Calculated properties

Task: estimate the r²SCAN+rVV10 result for GaBa2SbO (space group P21/m).
Answer: effective mass of electrons 0.24 m0

Q: What does DFT-HSE06 give for zinc cyanamide (ZnCN2) (space group P63/mmc)?
A: The effective mass of electrons is 0.48 m0.

Q: What does DFT-r2SCAN give for AcNpO4 (space group C2/c)?
A: The effective mass of electrons is 15.00 m0.

Task: estimate the GLLB-SC result for PbCd2S3 (space group P3m1).
Answer: effective mass of electrons 0.35 m0